With DFT (PBEsol), we obtain for ScFe in Pm-3m a cell volume of 29.42 Å³ and a number of formula units Z of 1.
Calculations on Zn<sub>4</sub>MgAg in P-6 with DFT (PBEsol) yield a cell volume (Z = 1) of 91.37 Å³.
With PET-OMAD-S+D3(BJ) (machine-learned potential), we obtain for Ga<sub>2</sub>TeSe<sub>4</sub> in C2/m a cell volume (14 atoms) of 330.1 Å³.
With PET-OMat-S (machine-learned potential), we obtain for Zn<sub>4</sub>Au<sub>4</sub>AgMgBa<sub>2</sub> in C2/m a cell volume of 552.2 Å³, a number of formula units Z of 2 and a volume per atom of 23.01 Å³.
With PET-OMAD-S (machine-learned potential), we obtain for AlIn<sub>2</sub>As<sub>3</sub> in P3m1 a cell volume of 158.3 Å³ and a number of formula units Z of 1.
Calculations on La10ZnSi5 in Fmm2 with r2SCAN meta-GGA yield a cell volume (Z = 4) of 1823 Å³.
Calculations on PdCo<sub>5</sub>Ge<sub>2</sub>Si in Amm2 with DFT (PBEsol) yield a cell volume (Z = 2) of 216.0 Å³.
Calculations on La<sub>3</sub>CP in Cmcm with HSE12 yield a cell volume (Z = 4) of 499.7 Å³ and a volume per atom of 24.99 Å³.